We ran r2SCANh on K2 O3 Si1 in P2₁/c and found that its conventional cell volume (Z = 12) is 1196 Å³. When CsZnAs in P63/mmc is calculated with DFT-PBE, the cell volume V (6 atoms) is 190.9 Å³.